Formula & Symmetry & Functional & Remark & Result \\
\hline
zinc-blende ZnTe & - & r2SCAN + spin-orbit coupling & - & intrinsic Seebeck coefficient at 900 K -516 uV/K \\
SiP & R-3m & r2SCAN + spin-orbit coupling & The undoped crystal's own electrons and holes change the coefficient by 10 μV/K or more up to 10¹⁸ per cm³ at 600 K and up to 10¹⁹ at 900 K, and the second set's often at heavier doping and lower temperature too. Those values hang on the gap, and on giving electrons and holes the same relaxation time. r2SCAN usually makes a gap too narrow. HSE06 gives these bands a gap of 1.09 eV & undoped thermopower at 600 K with ∇T along a -526 uV/K; undoped thermopower at 900 K with ∇T along a -417 uV/K; S$_c$ (undoped, 600 K) 344 uV/K; S$_c$ (undoped, 900 K) 258 uV/K \\